DFT-r2SCAN gives TiAu4Zn intermetallic (space group C2/m) a density of states at the Fermi level with spin-orbit coupling of 0.35 per eV per atom.
r2SCAN+rVV10 gives niobium vanadium telluride (NbVTe4) (space group P2/m) a density of states at the Fermi level with spin-orbit coupling of 0.30 per eV per atom.
DFT-r2SCAN predicts that yttrium ruthenium iridium phosphide (Y2RuIr3P4) (space group P-4m2) has a density of states at the Fermi level with spin-orbit coupling of 0.34 per eV per atom and an E_coh (SOC) of 5.82 eV/atom.
DFT-r2SCAN gives Mg6Au10Zn intermetallic (space group P-31m) a density of states at the Fermi level with spin-orbit coupling of 0.34 per eV per atom.
DFT-r2SCAN predicts that ZrRh4Pt7 intermetallic (space group P-1) has a density of states at the Fermi level with spin-orbit coupling of 1.18 per eV per atom and an E_coh (SOC) of 5.55 eV/atom.
DFT-r2SCAN predicts that NbIrZn intermetallic (space group Cmcm) has a density of states at the Fermi level with spin-orbit coupling of 0.45 per eV per atom and an E_coh (SOC) of 5.22 eV/atom.
DFT-r2SCAN predicts that FeNiPt intermetallic (space group Cm) has a density of states at the Fermi level with spin-orbit coupling of 0.69 per eV per atom and an E_coh (SOC) of 4.98 eV/atom.
DFT-r2SCAN predicts that Ti4Ta2Mo intermetallic (space group P-1) has a density of states at the Fermi level with spin-orbit coupling of 1.25 per eV per atom.
r2SCAN+rVV10 gives strontium silver lead chloride (SrAgPb2Cl8) (space group P2/m) a density of states at the Fermi level with spin-orbit coupling of 0.24 per eV per atom.
DFT-r2SCAN gives PdAu5 intermetallic (space group Cmmm) a density of states at the Fermi level with spin-orbit coupling of 0.30 per eV per atom.
DFT-r2SCAN predicts that lanthanum gold germanide (La4AuGe3) (space group Pmm2) has a density of states at the Fermi level with spin-orbit coupling of 0.53 per eV per atom.
DFT-r2SCAN predicts that rubidium thallium cadmium fluoride (Rb3TlCd2F9) (space group P-3m1) has a density of states at the Fermi level with spin-orbit coupling of 0.18 per eV per atom.
DFT-r2SCAN predicts that Ti3Ir2Zn intermetallic (space group P-3m1) has a density of states at the Fermi level with spin-orbit coupling of 0.84 per eV per atom and an E_coh (SOC) of 5.39 eV/atom.
DFT-r2SCAN predicts that tantalum copper gallium carbide (Ta4CuGaC2) (space group P-6m2) has a density of states at the Fermi level with spin-orbit coupling of 0.40 per eV per atom.
DFT-r2SCAN gives barium hafnium iridium oxide (Ba4HfIr3O12) (space group R-3m) a density of states at the Fermi level with spin-orbit coupling of 0.39 per eV per atom.
DFT-r2SCAN predicts that CaIr2Sn2 intermetallic (space group P4/nmm) has a density of states at the Fermi level with spin-orbit coupling of 0.43 per eV per atom.
DFT-r2SCAN gives BaZn2Sn2 (space group I4/mmm) a density of states at the Fermi level with spin-orbit coupling of 0.23 per eV per atom.
DFT-r2SCAN gives V4WMo4 intermetallic (space group I4/mmm) a density of states at the Fermi level with spin-orbit coupling of 0.66 per eV per atom.
r2SCAN+rVV10 predicts that lanthanum iron telluride (La5Fe2Te2) (space group Cmce) has a density of states at the Fermi level with spin-orbit coupling of 0.57 per eV per atom.
DFT-r2SCAN gives copper tin oxide (Cu2SnO3) (space group Imm2) a density of states at the Fermi level with spin-orbit coupling of 0.17 per eV per atom.
r2SCAN+rVV10 gives tantalum nickel sulfide (Ta2NiS6) (space group C2/m) a density of states at the Fermi level with spin-orbit coupling of 0.13 per eV per atom and an E_coh (SOC) of 5.30 eV/atom.
DFT-r2SCAN predicts that Ca2CoSn8 (space group P4/mmm) has a density of states at the Fermi level with spin-orbit coupling of 0.32 per eV per atom.
DFT-r2SCAN gives titanium tin bismuth nitride (Ti4SnBiN2) (space group P-6m2) a density of states at the Fermi level with spin-orbit coupling of 0.62 per eV per atom.
DFT-r2SCAN gives Hf3Zr2Fe2 intermetallic (space group C2/m) a density of states at the Fermi level with spin-orbit coupling of 0.95 per eV per atom and an E_coh (SOC) of 5.53 eV/atom.